Simulation summary

* Nd4Si3S12 [R3c], at 300 K: DFT-r2SCAN frequency below which heat is carried (50%) 42 cm-1, frequency below which heat is carried (90%) 132 cm-1
* Na2BeGeO4 [P2_1/c, monoclinic], temperature: 600 K: DFT-r2SCAN frequency below which heat is carried (50%) 64 cm-1, frequency below which heat is carried (90%) 247 cm-1
* BeZnSi2As4 [I-4, tetragonal], temperature: 300 K: DFT-r2SCAN frequency below which heat is carried (50%) 57 cm-1, frequency below which heat is carried (90%) 114 cm-1
* ordered Cd0.75Zn0.25Se [P-43m, cubic], temperature: 300 K: r²SCAN+rVV10 frequency below which heat is carried (50%) 27 cm-1, frequency below which heat is carried (90%) 64 cm-1
* Ga2TeSe2 [Cc, monoclinic], temperature: 300 K: r²SCAN+rVV10 frequency below which heat is carried (50%) 30 cm-1, frequency below which heat is carried (90%) 76 cm-1
* GaAlO3 [R32, rhombohedral], temperature: 300 K: DFT-r2SCAN frequency below which heat is carried (50%) 94 cm-1, frequency below which heat is carried (90%) 265 cm-1
* KTbS2 [R-3m, rhombohedral], temperature: 600 K: r²SCAN+rVV10 frequency below which heat is carried (50%) 64 cm-1, frequency below which heat is carried (90%) 125 cm-1
* ZnGa2Te3S [P1], at 300 K: r²SCAN+rVV10 frequency below which heat is carried (50%) 36 cm-1, frequency below which heat is carried (90%) 64 cm-1
* NaIO3 (sodium iodate) [Pnma, orthorhombic], temperature: 300 K: DFT-r2SCAN frequency below which heat is carried (50%) 52 cm-1, frequency below which heat is carried (90%) 177 cm-1
* Ba3In2P4 [C2/c, monoclinic], temperature: 300 K: r²SCAN+rVV10 frequency below which heat is carried (50%) 30 cm-1, frequency below which heat is carried (90%) 89 cm-1
* Sr2InSbO6 [P21/c], at 600 K: DFT-r2SCAN frequency below which heat is carried (50%) 67 cm-1, frequency below which heat is carried (90%) 430 cm-1
* Sr2ZnBiP [P2_1/m, monoclinic], temperature: 600 K: r²SCAN+rVV10 frequency below which heat is carried (50%) 31 cm-1, frequency below which heat is carried (90%) 93 cm-1
* Mg5CdS6 [C2/m], at 300 K: DFT-r2SCAN frequency below which heat is carried (50%) 60 cm-1, frequency below which heat is carried (90%) 232 cm-1
* Cu2GaAlSe4 [I-4, tetragonal], temperature: 600 K: DFT-r2SCAN frequency below which heat is carried (50%) 29 cm-1, frequency below which heat is carried (90%) 61 cm-1
* As2O5 [P212121], at 600 K: DFT-r2SCAN frequency below which heat is carried (50%) 89 cm-1, frequency below which heat is carried (90%) 254 cm-1
* Rb2Hf3OF12 [R-3m, rhombohedral], temperature: 300 K: DFT-r2SCAN frequency below which heat is carried (50%) 49 cm-1, frequency below which heat is carried (90%) 142 cm-1